Q: What does r²SCAN give for TaGe2 (P4/nmm)?
A: The unit cell volume (Z = 2) is 101.3 Å³ and the volume per atom is 16.89 Å³.